DFT results

CoPdSb (P4/nmm, No. 129) / r2SCAN / cell volume 95.82 Å³ / number of formula units Z 2
La2GaO2 (I4/mmm, No. 139) / HSEsol+SOC / unit cell volume 215.4 Å³ / number of formula units Z 2 / volume per atom 21.54 Å³
chalcopyrite AgAlSe2 (I-42d, No. 122) / HSE06 / unit-cell volume (16 atoms) 395.8 Å³
PdPt5Ge3 (Amm2, No. 38) / MACE-MPA-0 (machine-learned potential) / conventional cell volume (Z = 2) 283.0 Å³
Ba2PbPtO6 (Fm-3m, No. 225) / PBE / unit cell volume 608.8 Å³ / number of formula units Z 4
Ga3AlPAs3 (Pmm2, No. 25) / GFN1-xTB (tight binding) / unit-cell volume 184.7 Å³ / number of atoms in the cell 8 / volume per atom 23.08 Å³
AgGaSe2 (P-4m2, No. 115) / PBEsol / cell volume (Z = 1) 97.22 Å³
VNi (I4_1/amd, No. 141) / r²SCAN+rVV10 / unit cell volume (8 atoms) 94.80 Å³